DFT results

compound & space group & system & theory & mid-gap defect formation energy in the most favourable chemical-potential limit [eV] \\
\hline
AlNbO$_3$ & P$\bar{6}$2m, no. 189 & H interstitial & the study of a defect (r²SCAN, against HSE06's band edges) & 1.98 \\